Crystal, Space group, Functional, Theoretical band-gap energy [eV]
hexagonal YZrFe8B2, P6/mmm, r2SCAN, 0.00
monoclinic TlH2Cl3, C2/c, HSE06, 5.41